Computed values

## CaAgAu (space group Imm2)
r2SCAN results
imaginary dielectric function ε_2 (interband only) at 3 eV: 4.7
imaginary dielectric function ε_2 (interband only) at 5 eV: 4.6

## Ba3MgSi2 (space group Ibam)
r2SCAN results
rms atomic displacement of barium per Cartesian direction at 298 K: 0.131 Å
rms atomic displacement of magnesium per Cartesian direction at 298 K: 0.122 Å
rms atomic displacement of silicon per Cartesian direction at 298 K: 0.120 Å

## P6/mmm YGa2(10-11) on P63/mmc K3Bi(0001), fit 2
r2SCAN+rVV10 results
remark: this method failed a lab check: work of separation
ideal work of separation (W_sep): 0.549 J/m²

## Fe4Pd15Pt (space group P4/mmm)
r2SCAN results
modulus of the Fe atomic spin moment with SO coupling: 3.57 μ_B
modulus of the Pt atomic spin moment with SO coupling: 0.19 μ_B
total m_s (with SOC): 19.12 μB per formula unit

## SrLa₂Zn₃ (space group P4/mmm)
r2SCAN results
mean atomic volume: 27.4 Å3/atom

## InGaBi (space group I4mm)
r2SCAN+rVV10 results
density of states at the Fermi energy including spin-orbit interaction: 0.49 per eV per atom

## Si₁₋ₓSnₓ (x = 0.09375)/Si₁₋ₓGeₓ (x = 0.375) heterostructure (substrate: Si(001))
HSE06+SOC results
conduction band offset E_c(Si₀.₆₂₅Ge₀.₃₇₅) − E_c(Si₀.₉₀₆₂₅Sn₀.₀₉₃₇₅): 0.158 eV
computed bandgap of Si₀.₉₀₆₂₅Sn₀.₀₉₃₇₅: 0.693 eV
computed bandgap of Si₀.₆₂₅Ge₀.₃₇₅: 0.856 eV

## B2 TbMg
r2SCAN results
lightness (L*): 80
a* coordinate in CIELAB color space: 2
b*: -1
chroma C*: 3